Simulation summary

- trigonal CdPb2S3 [P-3m1]: DFT-LDA unit-cell volume 137.1 Å³, number of formula units Z 1
- tetragonal Al2AgLiS4 [I-4]: PET-MAD-S 1.6 (machine-learned potential) unit-cell volume 329.7 Å³, number of atoms in the cell 16
- triclinic C2H8ClNOGe [P-1]: HSE06+D3(BJ) unit-cell volume 314.4 Å³, number of formula units Z 2
- Ga3N2P [P31m]: PET-OMat-S (machine-learned potential) unit-cell volume (Z = 2) 173.8 Å³, volume per atom 14.49 Å³